- Tl6UO12 [R-3]: r2SCAN cell volume V (hexagonal axes) 810.5 Å³, number of formula units Z 3, volume per atom 14.22 Å³
- tetragonal Ba2ScNbO6 [P4/mmm, No. 123]: r2SCAN cell volume V 140.7 Å³, number of formula units Z 1, volume per atom 14.07 Å³
- tetragonal NbRu [P4/nmm, No. 129]: SCAN cell volume V (4 atoms) 63.96 Å³
- 4H-Ag: EAM (force field) cell volume V (4 atoms) 68.64 Å³
- orthorhombic PdBr2Cl [Immm, No. 71]: r2SCAN+rVV10 cell volume V 383.7 Å³, number of formula units Z 4
- hexagonal Ni2Be5 [P6/mmm, No. 191]: r2SCAN cell volume V (7 atoms) 58.94 Å³
- orthorhombic MoFeB [Fmmm, No. 69]: PBE cell volume V 260.4 Å³, number of formula units Z 8, volume per atom 10.85 Å³
- triclinic Ba11BiCu6W6O36 [P1, No. 1]: HSE06 cell volume V 816.0 Å³, number of formula units Z 1
- monoclinic AgAu3Sb4Te4 [Cm, No. 8]: r2SCAN cell volume V (Z = 2) 684.9 Å³
- cubic AgCuSb [F-43m, No. 216]: BEEF-vdW cell volume V 248.1 Å³, number of formula units Z 4
- hexagonal Zr5Ga3 [P63/mcm, No. 193]: PBE cell volume V (Z = 2) 327.4 Å³, volume per atom 20.46 Å³
- tetragonal V4Fe5Al [P4/mmm, No. 123]: r2SCAN (remark: doubtful) cell volume V 119.9 Å³, number of atoms in the cell 10
- Sc5IrAl4 [P4/mmm]: r2SCAN cell volume V (Z = 1) 186.1 Å³, volume per atom 18.61 Å³
- cubic NiZn3 [Pm-3m, No. 221]: PBEsol cell volume V 49.72 Å³, number of atoms in the cell 4, volume per atom 12.43 Å³
- Hf4AgC2S [P-6m2]: MACE-MPA-0 (machine-learned potential) cell volume V (Z = 1) 127.8 Å³
- NbPdGa [P63/mmc]: r2SCAN cell volume V 94.02 Å³, number of formula units Z 2
- hexagonal LaPd2Al3 [P6/mmm, No. 191]: r2SCAN cell volume V 111.5 Å³, number of atoms in the cell 6
- tetragonal Mg3Co4ZnSnGe3 [P4/nmm, No. 129]: r2SCAN cell volume V (24 atoms) 371.5 Å³
- orthorhombic MgZnAs4 [F222, No. 22]: r2SCAN cell volume V 546.0 Å³, number of formula units Z 4
- orthorhombic SnAs3 [Pmm2, No. 25]: r2SCAN+SOC cell volume V (Z = 1) 93.27 Å³, volume per atom 23.32 Å³
- cubic HgTe [F-43m, No. 216]: r2SCAN+rVV10 cell volume V (Z = 4) 279.8 Å³, volume per atom 34.97 Å³
- monoclinic PtNi2IrGe2Si2 [Pm, No. 6]: PET-OMat-S (machine-learned potential) cell volume V 114.5 Å³, number of atoms in the cell 8
- monoclinic NiCoScF7 [Cc, No. 9]: r2SCAN+U cell volume V (40 atoms) 482.4 Å³, volume per atom 12.06 Å³
- tetragonal Pd4SO3 [I-42m, No. 121]: r2SCAN cell volume V 222.9 Å³, number of formula units Z 2, volume per atom 13.93 Å³
- monoclinic FeRuPt6 [C2/m, No. 12]: r2SCAN cell volume V 237.1 Å³, number of atoms in the cell 16
- La4Sn3Sb8 [C2/m]: r2SCAN+rVV10 cell volume V 899.4 Å³, number of formula units Z 2
- chalcopyrite CuAlS2: r2SCAN cell volume V 293.1 Å³, number of formula units Z 4, volume per atom 18.32 Å³
- B2 YZn [Pm-3m]: PBEsol cell volume V (Z = 1) 43.68 Å³
- tetragonal Tl6SI4 [P4/mnc, No. 128]: r2SCAN-L cell volume V 865.7 Å³, number of formula units Z 2
- trigonal Nb2C [P-3m1, No. 164]: r2SCAN cell volume V 42.36 Å³, number of atoms in the cell 3
- monoclinic Fe3Pt6Ni2Ag [C2/m, No. 12]: PBE cell volume V (Z = 2) 343.5 Å³
- Li6TaNbO8 [Pm]: HSE06 cell volume V 180.1 Å³, number of formula units Z 1